Computed values

trithorium tetraphosphide [I-43d, No. 220], electron transport by r2SCAN+SOC (remark: The undoped crystal's own electrons and holes change the coefficient by 10 μV/K or more up to 10¹⁹ per cm³ at 600 K and up to 10¹⁹ at 900 K, and the second set's often at heavier doping and lower temperature too. Those values hang on the gap, and on giving electrons and holes the same relaxation time. r2SCAN usually makes a gap too narrow. HSE06 gives these bands a gap of 0.55 eV) -> maximum S²σ/τ at room temperature 4.5 ×10¹⁰ W/(m K² s), maximum S²σ/τ at 600 K 12 ×10¹⁰ W/(m K² s), maximum S²σ/τ at 900 K 29 ×10¹⁰ W/(m K² s)
calcium magnesium silicide [Pnma, No. 62], hole carriers by HSE06+SOC -> maximum S²σ/τ at room temperature 5.7 ×10¹⁰ W/(m K² s), maximum S²σ/τ at 900 K 36 ×10¹⁰ W/(m K² s)
Zn2GeSiP4 [I-4, No. 82], hole carriers by HSE06+SOC -> maximum PF/τ at room temperature with a Seebeck coefficient of at least 100 μV/K in magnitude 17 ×10¹⁰ W/(m K² s)
beta-iron tetraphosphide [C2/c, No. 15], electron transport by r2SCAN+SOC (remark: The undoped crystal's own electrons and holes change the coefficient by 10 μV/K or more up to 10¹⁸ per cm³ at 900 K, and the second set's often at heavier doping and lower temperature too. Those values hang on the gap, and on giving electrons and holes the same relaxation time. r2SCAN usually makes a gap too narrow) -> maximum S²σ/τ at room temperature 22 ×10¹⁰ W/(m K² s), maximum S²σ/τ at 600 K 53 ×10¹⁰ W/(m K² s), maximum S²σ/τ at 900 K 79 ×10¹⁰ W/(m K² s)
Li8Pb3 [R-3m, No. 166], hole carriers by HSE06+SOC -> maximum S²σ/τ at 900 K 0.88 ×10¹⁰ W/(m K² s)
β-strontium imide, electron transport by HSE06+SOC -> maximum S²σ/τ at room temperature 11 ×10¹⁰ W/(m K² s), maximum S²σ/τ at 600 K 33 ×10¹⁰ W/(m K² s), maximum S²σ/τ at 900 K 64 ×10¹⁰ W/(m K² s)
cadmium tetraphosphide [P21/c, No. 14], electron transport by r2SCAN+SOC (remark: The undoped crystal's own electrons and holes change the coefficient by 10 μV/K or more up to 10¹⁸ per cm³ at 600 K and up to 10¹⁹ at 900 K, and the second set's often at heavier doping and lower temperature too. Those values hang on the gap, and on giving electrons and holes the same relaxation time. r2SCAN usually makes a gap too narrow. HSE06 gives these bands a gap of 1.03 eV) -> maximum S²σ/τ at room temperature 8.0 ×10¹⁰ W/(m K² s), maximum S²σ/τ at 600 K 21 ×10¹⁰ W/(m K² s), maximum S²σ/τ at 900 K 38 ×10¹⁰ W/(m K² s)
laurionite-type barium hydroxide chloride, hole carriers by HSE06+SOC -> maximum S²σ/τ at room temperature 20 ×10¹⁰ W/(m K² s), maximum S²σ/τ at 600 K 30 ×10¹⁰ W/(m K² s), maximum S²σ/τ at 900 K 31 ×10¹⁰ W/(m K² s)
LiLaO2 [P21/c, No. 14], electron transport by HSE06+SOC -> maximum S²σ/τ at room temperature 8.9 ×10¹⁰ W/(m K² s), maximum S²σ/τ at 600 K 24 ×10¹⁰ W/(m K² s), maximum S²σ/τ at 900 K 38 ×10¹⁰ W/(m K² s)
layered perovskite Li2La2Ti3O10, hole carriers by HSE06+SOC -> maximum S²σ/τ at room temperature 29 ×10¹⁰ W/(m K² s), maximum S²σ/τ at 600 K 52 ×10¹⁰ W/(m K² s), maximum S²σ/τ at 900 K 61 ×10¹⁰ W/(m K² s)
CaMg2ZnF8 [Cmmm, No. 65], electron transport by r2SCAN+SOC -> maximum S²σ/τ at room temperature 3.1 ×10¹⁰ W/(m K² s), maximum S²σ/τ at 600 K 8.7 ×10¹⁰ W/(m K² s), maximum S²σ/τ at 900 K 16 ×10¹⁰ W/(m K² s)
wurtzite indium(III) arsenide, hole carriers by HSE06+SOC -> maximum PF/τ at room temperature with a Seebeck coefficient of at least 100 μV/K in magnitude 3.9 ×10¹⁰ W/(m K² s), maximum PF/τ at 600 K with a Seebeck coefficient of at least 100 μV/K in magnitude 12 ×10¹⁰ W/(m K² s), maximum PF/τ at 900 K with a Seebeck coefficient of at least 100 μV/K in magnitude 32 ×10¹⁰ W/(m K² s)
3R-MoSeS [R3m], holes by r2SCAN+SOC (remark: The undoped crystal's own electrons and holes change the coefficient by 10 μV/K or more up to 10¹⁸ per cm³ at 900 K, and the second set's often at heavier doping and lower temperature too. Those values hang on the gap, and on giving electrons and holes the same relaxation time. r2SCAN usually makes a gap too narrow. HSE06 gives these bands a gap of 1.34 eV) -> maximum PF/τ at 900 K with a Seebeck coefficient of at least 100 μV/K in magnitude 20 ×10¹⁰ W/(m K² s)
Sr4CaTe5 [I4/mmm], electrons by HSE06+SOC -> maximum S²σ/τ at room temperature 9.6 ×10¹⁰ W/(m K² s), maximum S²σ/τ at 600 K 24 ×10¹⁰ W/(m K² s), maximum S²σ/τ at 900 K 44 ×10¹⁰ W/(m K² s)
dicesium uranyl tetrabromide [P21/c, No. 14], electron transport by HSE06+SOC (remark: The electrons are so heavy that they may hop rather than move in bands, which the calculation assumes) -> maximum S²σ/τ at room temperature 0.35 ×10¹⁰ W/(m K² s), maximum S²σ/τ at 600 K 0.19 ×10¹⁰ W/(m K² s), maximum S²σ/τ at 900 K 0.13 ×10¹⁰ W/(m K² s)
cesium lead fluorocarbonate [P-6m2, No. 187], hole carriers by HSE06+SOC -> maximum PF/τ at room temperature with a Seebeck coefficient of at least 100 μV/K in magnitude 9.3 ×10¹⁰ W/(m K² s)
C12H16Br2N2Na2O7S2 [C2, No. 5], electron transport by HSE06+SOC (remark: The electrons are so heavy that they may hop rather than move in bands, which the calculation assumes) -> maximum S²σ/τ at room temperature 8.3 ×10¹⁰ W/(m K² s)
La3CuSiSe7 [P63], holes by HSE06+SOC -> maximum S²σ/τ at room temperature 5.9 ×10¹⁰ W/(m K² s), maximum S²σ/τ at 600 K 12 ×10¹⁰ W/(m K² s), maximum S²σ/τ at 900 K 15 ×10¹⁰ W/(m K² s)
La3InO6 [Cmc21, No. 36], electron transport by HSE06+SOC -> maximum S²σ/τ at room temperature 3.0 ×10¹⁰ W/(m K² s), maximum S²σ/τ at 600 K 8.0 ×10¹⁰ W/(m K² s), maximum S²σ/τ at 900 K 14 ×10¹⁰ W/(m K² s)
Y2MoSiO8 [I-4, No. 82], electron transport by HSE06+SOC -> maximum S²σ/τ at room temperature 9.4 ×10¹⁰ W/(m K² s), maximum S²σ/τ at 600 K 14 ×10¹⁰ W/(m K² s), maximum S²σ/τ at 900 K 15 ×10¹⁰ W/(m K² s)
YSbSe3 [P21/m, No. 11], hole carriers by HSE06+SOC -> maximum S²σ/τ at room temperature 4.3 ×10¹⁰ W/(m K² s), maximum S²σ/τ at 600 K 10 ×10¹⁰ W/(m K² s), maximum S²σ/τ at 900 K 17 ×10¹⁰ W/(m K² s)
rhombohedral alite (C3S), electron transport by r2SCAN+SOC -> maximum S²σ/τ at room temperature 2.9 ×10¹⁰ W/(m K² s), maximum S²σ/τ at 600 K 7.9 ×10¹⁰ W/(m K² s), maximum S²σ/τ at 900 K 14 ×10¹⁰ W/(m K² s)
stannite-type Cu2HgSnTe4, hole carriers by r2SCAN+SOC (remark: The undoped crystal's own electrons and holes change the coefficient by 10 μV/K or more up to 10²⁰ per cm³ at 300 K, up to 10²⁰ at 600 K and up to 10²⁰ at 900 K, and the second set's often at heavier doping and lower temperature too. Those values, of which some even have their sign reversed, hang on the overlap, and on giving electrons and holes the same relaxation time. r2SCAN can close a real gap. HSE06 gives these bands a gap of 0.19 eV) -> maximum PF/τ at 900 K with a Seebeck coefficient of at least 100 μV/K in magnitude 32 ×10¹⁰ W/(m K² s)
MgZn(SO4)2 [P21/c], holes by r2SCAN+SOC -> maximum S²σ/τ at room temperature 27 ×10¹⁰ W/(m K² s), maximum S²σ/τ at 600 K 29 ×10¹⁰ W/(m K² s), maximum S²σ/τ at 900 K 27 ×10¹⁰ W/(m K² s)